DFT results

Formula	Symmetry	Method	Result
BaCaAu₂Ag₂ intermetallic	P3̄m1	DFT-PBEsol	unit cell volume 148.4 Å³; number of formula units Z 1; volume per atom 24.73 Å³
BClY	P3̄m1	r2SCAN+rVV10	unit cell volume (Z = 2) 107.8 Å³
mitrofanovite Pt₃Te₄	-	MACE-MPA-0 (machine-learned potential)	unit cell volume (hexagonal axes) 528.1 Å³; number of atoms in the cell 21
HgGaPaO5	C2/c	DFT-r2SCAN	unit cell volume (Z = 4) 539.2 Å³